Calculated properties

Calculations on TiAl₂I₂Br₆ in C2/m, monoclinic with r2SCAN+U+rVV10 yield an effective mass of electrons of 41.00 m_0. Calculations on GaScCa₂Se₅ in Cmc2₁, orthorhombic with r²SCAN yield an effective mass of electrons of 0.57 m_0. With r²SCAN, we obtain for Sc2Ga4AlInO12 in C2 (+1% uniaxial strain along [100]) an effective mass of electrons of 0.35 m_0. With r2SCAN+rVV10, we obtain for CuCsO in Cmcm, orthorhombic an effective mass of electrons of 0.63 m_0. Calculations on IrGaInO₆ in P3̄1c, trigonal with r²SCAN yield an effective mass of electrons of 2.60 m_0. With GGA-PBEsol, we obtain for PbTiZn₂O₆ in R3, rhombohedral an effective mass of electrons of 0.38 m_0. Calculations on CsLuBeSe3 in Cmcm with r2SCAN+rVV10 yield an effective mass of electrons of 0.53 m_0. Calculations on cesium tin fluoride (CsSnF₃) in R3c, rhombohedral (constrained to the CsPbF₃ lattice) with GGA-PBEsol yield an effective mass of electrons of 0.83 m_0. With r2SCAN+rVV10, we obtain for PtCaCl₆ in C2/c, monoclinic an effective mass of electrons of 3.10 m_0. Calculations on FrMnCmSe₃ in Cmcm, orthorhombic with r2SCAN+rVV10 yield an effective mass of electrons of 3.70 m_0. Calculations on Zr₆PrSb₇O₂₄ in P1, triclinic with HSE06 with spin-orbit coupling where it matters, over all directions (remark: without spin-orbit coupling) yield an effective mass of electrons of 1.44 m_0. With r²SCAN, we obtain for InYLa₂O₆ in P2₁/c, monoclinic an effective mass of electrons of 0.64 m_0. Calculations on C₁₃H₁₅IO₄ in P1, triclinic with r2SCAN+rVV10 yield an effective mass of electrons of 1.90 m_0. Calculations on Ga₅N₂P₂As in C222₁, orthorhombic with r²SCAN yield an effective mass of electrons of 0.11 m_0. With LDA, we obtain for ZnCd₄Te₅ in I4̄m2, tetragonal an effective mass of electrons of 0.06 m_0. Calculations on C₁₃H₁₅ClMoO₃ in P1̄, triclinic with r2SCAN+rVV10 yield an effective mass of electrons of 22.00 m_0. With r²SCAN, we obtain for VAgLi₂Se₄ in I4̄, tetragonal an effective mass of electrons of 1.20 m_0. Calculations on BaAl2Te4 in I422 with r2SCAN+rVV10 yield an effective mass of electrons of 0.33 m_0. With r²SCAN, we obtain for silver aluminum selenide (AgAlSe₂) in R3̄m, rhombohedral an effective mass of electrons of 0.18 m_0. With r²SCAN, we obtain for NaGeO₅P in C2/c, monoclinic an effective mass of electrons of 0.57 m_0. With r2SCAN+rVV10, we obtain for C17H14N2O4 in P-1 an effective mass of electrons of 11.00 m_0. Calculations on AgRb₂Cs₃Cl₆ in C2/m, monoclinic with r2SCAN+rVV10 yield an effective mass of electrons of 0.46 m_0. Calculations on RbTaCl6 in C2/m with sX-LDA (remark: doubtful) yield an effective mass of electrons of 1.66 m_0. Calculations on K3PaTe4 in Cmmm with r2SCAN+rVV10 yield an effective mass of electrons of 9.00 m_0. With r2SCAN+rVV10, we obtain for S2O5F2 in P-421c an effective mass of electrons of 0.77 m_0. Calculations on iron tetrafluoride (FeF₄) in P2₁2₁2₁, orthorhombic with r2SCAN+U yield an effective mass of electrons of 10.00 m_0. Calculations on Cs2Sn2Cl5I in Amm2 with mBEEF yield an effective mass of electrons of 0.24 m_0. Calculations on ZnLi₂GeTe₄ in I4̄, tetragonal with BLYP yield an effective mass of electrons of 0.54 m_0. With r2SCAN+rVV10, we obtain for CdCuAgSiTe₄ in I4̄, tetragonal an effective mass of electrons of 0.11 m_0. Calculations on RbGeSbO₅ in Pna2₁, orthorhombic with r²SCAN yield an effective mass of electrons of 0.39 m_0. With r2SCAN+rVV10, we obtain for LiAuI₄O₁₂ in P1̄, triclinic an effective mass of electrons of 4.40 m_0. Calculations on Rb2Al2As2O in C2/m with LAK yield an effective mass of electrons of 0.37 m_0.